Ni₃(HNO₃)₂(NO₃)₆ [P2₁/c] by r2SCAN+U+rVV10 (remark: the magnetic order is undecided) -> magnetic moment per formula unit 6.00 μB
CsCuPdSe₅ [P2₁/m] by r2SCAN+rVV10 -> magnetic moment per formula unit 0.00 μB
MnFeO2 [I41/amd] by GGA-PBEsol (remark: another spin order may be lower) -> magnetic moment per formula unit 8.68 μB
DyY₃S₆ [P2₁/m] by r2SCAN+rVV10 (remark: 4f moments left out) -> magnetic moment per formula unit 0.00 μB